Q: What does hybrid DFT (HSE06) give for RhSbTe (Pca2_1)?
A: The calculated energy gap is 0.65 eV.